Simulation summary

* orthorhombic BaLa2O4 (space group Pnma, orthorhombic), for T = 300 K: DFT (r2SCAN) force from third-order IFCs as % of that from second-order IFCs at classical thermal displacements 16, four-phonon percentage of the total scattering rate of heat-carrying phonons 17, percentage of κ_lat carried by phonon coherences 24
* orthorhombic Cd2(SeO3)F2 (space group Pnma, orthorhombic), for T = 300 K: DFT (r2SCAN) force from third-order IFCs as % of that from second-order IFCs at classical thermal displacements 18, four-phonon percentage of the total scattering rate of heat-carrying phonons 14, percentage of κ_lat carried by phonon coherences 19